First-principles data

Mg3La2Co2(100) (space group C2/m) (t_film = 9.9 Å) was studied in PBEsol+DMFT, where its electronic heat capacity coefficient equals 23.863 mJ/(mol K²).
SrNb8O14 (space group Pbam) was studied in r2SCAN, quasi-harmonic to first order, at constant pressure, with the electrons' part, if any, where its heat capacity at constant pressure at 300 K (r2SCAN) equals 451 J/(mol K).
Mn2WGe (space group I4/mmm) was studied in r2SCAN, where its energy above the ground-state hull equals 238 meV atom⁻¹, its atomization energy per atom equals 4.47 eV per atom, its DOS(E_F) equals 0.45 per eV per atom, its unenhanced Sommerfeld coefficient γ equals 4.24 mJ/(mol K²), its density equals 10.73 g/cm^3 and its ΔE_f with SOC equals 0.115 eV per atom.
Within r2SCAN, CrGa12Al6 (space group P-1) is found to have an energy above the ground-state hull of 119 meV atom⁻¹, an atomization energy per atom of 3.03 eV per atom, a DOS(E_F) of 0.35 per eV per atom, an unenhanced Sommerfeld coefficient γ of 15.8 mJ/(mol K²) and a density of 5.13 g/cm^3.
V2AlN(11-20) (space group R-3m) (t_film = 5.7 Å) was studied in PBEsol+DMFT, where its electronic heat capacity coefficient equals 10.652 mJ/(mol K²).
Ag8Al2Sn (space group C2/m) was studied in r2SCAN, where its energy above the ground-state hull equals 51 meV atom⁻¹, its atomization energy per atom equals 3.04 eV per atom, its DOS(E_F) equals 0.26 per eV per atom, its unenhanced Sommerfeld coefficient γ equals 6.7 mJ/(mol K²), its density equals 8.99 g/cm^3 and its ΔE_f with SOC equals -0.006 eV per atom.
La3Mg3IrAu2 (space group P-62m) was studied in r2SCAN, where its energy above the ground-state hull equals 26 meV atom⁻¹, its atomization energy per atom equals 4.10 eV per atom, its DOS(E_F) equals 0.79 per eV per atom, its unenhanced Sommerfeld coefficient γ equals 16.74 mJ/(mol K²), its density equals 8.08 g/cm^3 and its ΔE_f with SOC equals -0.677 eV per atom.
Within r2SCAN, Pt8Si (space group I4/mmm) is found to have an energy above the ground-state hull of 113 meV atom⁻¹, an atomization energy per atom of 5.72 eV per atom, a DOS(E_F) of 1.06 per eV per atom, an unenhanced Sommerfeld coefficient γ of 22.41 mJ/(mol K²), a density of 19.64 g/cm^3 and a ΔE_f with SOC of -0.143 eV per atom.
Nb3Co4Al (space group P4/mmm) was studied in PBEsol+DMFT, where its electronic heat capacity coefficient equals 16.448 mJ/(mol K²).
Within PBEsol+DMFT, PdNi2 (space group C2/m) (on the lattice of CoNi2) is found to have an electronic heat capacity coefficient of 41.37 mJ/(mol K²).
NaSrAsO4 (space group P31c) was studied in a learned potential, harmonic, at constant volume, on a structure that the potential relaxed and DFT didn't, where its MLIP harmonic C_V(298 K) equals 133.7 J/(mol K).
B2 LaIn was studied in r2SCAN, where its energy above the ground-state hull equals 19 meV atom⁻¹, its atomization energy per atom equals 3.81 eV per atom, its DOS(E_F) equals 0.42 per eV per atom, its unenhanced Sommerfeld coefficient γ equals 2.00 mJ/(mol K²) and its density equals 6.80 g/cm^3.
TiSnPtTe6 (space group R3) was studied in PBEsol+DMFT, where its electronic heat capacity coefficient equals 17.514 mJ/(mol K²).
LuCdSn (space group I4/mmm) was studied in r2SCAN, where its energy above the ground-state hull equals 1 meV atom⁻¹, its atomization energy per atom equals 3.36 eV per atom, its DOS(E_F) equals 0.26 per eV per atom, its unenhanced Sommerfeld coefficient γ equals 1.80 mJ/(mol K²), its density equals 9.28 g/cm^3 and its ΔE_f with SOC equals -0.471 eV per atom.
amorphous Ge30P10Se60 was studied in r2SCAN+rVV10 (remark: a learned potential made the glass), where its vibrational entropy (300 K) equals 4.61 k_B per atom and its zero-point vibrational energy equals 30.8 meV atom⁻¹.
Hf2MnB2(101) (space group P4/mbm) (t_film = 4.4 Å) was studied in PBEsol+DMFT, where its electronic heat capacity coefficient equals 11.650 mJ/(mol K²).
Within r2SCAN, Rh4Pt5Cu (space group P4/mmm) is found to have an energy above the ground-state hull of 22 meV atom⁻¹, an atomization energy per atom of 5.46 eV per atom, a DOS(E_F) of 1.17 per eV per atom, an unenhanced Sommerfeld coefficient γ of 27.6 mJ/(mol K²), a density of 16.77 g/cm^3 and a ΔE_f with SOC of -0.054 eV per atom.
ordered Mg1.5Zn0.5Ag (space group P4/mmm) was studied in r2SCAN, where its energy above the ground-state hull equals 20 meV atom⁻¹, its atomization energy per atom equals 2.22 eV per atom, its DOS(E_F) equals 0.28 per eV per atom, its unenhanced Sommerfeld coefficient γ equals 1.95 mJ/(mol K²) and its density equals 5.51 g/cm^3.
Within PBEsol+DMFT, Pt7Pd (space group Fm-3m) is found to have an electronic heat capacity coefficient of 34.448 mJ/(mol K²).
Within r2SCAN+U, O3-sodium chromite (NaCrO2) is found to have a C_v(50 K) of 4.0 J/(mol K), a C_v(100 K) of 22.8 J/(mol K), a C_v(200 K) of 57.6 J/(mol K), a C_v(298 K) of 75.6 J/(mol K), a C_v(600 K) of 92.8 J/(mol K) and a C_v(1000 K) of 97.2 J/(mol K).
Th4Fe13Sn5 (space group P4/mbm) was studied in r2SCAN, where its energy above the ground-state hull equals 27 meV atom⁻¹, its atomization energy per atom equals 4.81 eV per atom, its DOS(E_F) equals 0.68 per eV per atom, its unenhanced Sommerfeld coefficient γ equals 35.0 mJ/(mol K²), its density equals 9.03 g/cm^3 and its ΔE_f with SOC equals -0.233 eV per atom.
Zr5SbAs2 (space group I4/mcm) was studied in r2SCAN, where its energy above the ground-state hull equals 0.0 meV atom⁻¹, its atomization energy per atom equals 5.65 eV per atom, its DOS(E_F) equals 0.44 per eV per atom, its unenhanced Sommerfeld coefficient γ equals 8.32 mJ/(mol K²), its density equals 7.40 g/cm^3 and its ΔE_f with SOC equals -1.063 eV per atom.
Within r2SCAN, YBiO4 (space group C2/c) is found to have a C_v(50 K) of 19.8 J/(mol K), a C_v(100 K) of 52.2 J/(mol K), a C_v(200 K) of 96.6 J/(mol K), a C_v(298 K) of 118.8 J/(mol K), a C_v(600 K) of 140.4 J/(mol K) and a C_v(1000 K) of 146.4 J/(mol K).
Within r2SCAN, Hf2CuAu (space group P4mm) is found to have an energy above the ground-state hull of 17 meV atom⁻¹, an atomization energy per atom of 5.38 eV per atom, a DOS(E_F) of 0.54 per eV per atom, an unenhanced Sommerfeld coefficient γ of 5.08 mJ/(mol K²), a density of 14.22 g/cm^3 and a ΔE_f with SOC of -0.388 eV per atom.